Calculated properties

According to r2SCAN+U, HoCoB5O10 in P2_1/c, #14 has a stiffness coefficient c44 of 71.4 GPa, a stiffness coefficient c55 of 73.8 GPa, a stiffness coefficient c66 of 61.1 GPa, a stiffness coefficient c15 of 42.4 GPa, a stiffness coefficient c25 of 7.9 GPa and a stiffness coefficient c35 of -13.2 GPa.

At the PET-OMat-S (machine-learned potential) level, Sc5Pt4Ga in P4/mmm, #123 shows a Voigt–Reuss–Hill shear modulus of 40.84 GPa, an E_Hill of 109.8 GPa, a c11 of 161.7 GPa, a c12 of 102.0 GPa, a c13 of 99.48 GPa and a c33 of 138.3 GPa.